With DFT (PBEsol), we obtain for ScFe2 (space group Fd-3m) a mean spin polarisation of a current that phonons alone scatter of -36 %, a largest spin polarisation along any direction of a current that phonons alone scatter of 36 %, a size of the mean spin polarisation of a current that phonons alone scatter of 36 % and a phonon-limited resistivity at 300 K along the best direction of 20.83 μΩ cm.